Simulation summary

Formula; Space group; Case; Method; Remark; Result
CoAl1−xZrx (x = 0.767); No. 221; random substitutional alloy; DFT-r2SCAN; -; formation energy -0.35 eV/atom
C12H8MnN10; No. 2; -; DFT-HSE06; -; calculated least direct gap 3.14 eV
Tl2Fe3S4; Ibam; (101) surface, ending in S over S, from the bulk band edges; DFT-r2SCAN; -; surface ionization energy 4.28 eV
NiHfF6; No. 225; -; r²SCAN+U; -; field gradient's asymmetry (F) 0.00
SnCd2Zn3Te6; P3m1; -; DFT-HSE06; -; volume 33.5 Å³/atom
Ca2VIr3; No. 194; -; DFT-r2SCAN; -; "electron phonon coupling lambda 0.46; three lowest branches share of lambda 12 %; superconducting temperature 0.74 K; superconducting temperature anisotropic 1.8 K; superconducting temperature by McMillan's formula 0.84 K; superconducting temperature by Allen and Dynes formula 0.86 K"
TaPt; No. 51; -; DFT-PBEsol; -; formation energy -0.65 eV/atom
GaTe monolayer on a Ti(10-10) electrode; -; -; r²SCAN+rVV10; the sheet didn't stay whole; "unrelaxed work of separation 4.231 J/m²; spacing 1.564 Å; work function of the contact 3.727 eV; change of vacuum level on adding the sheet 1.084 eV"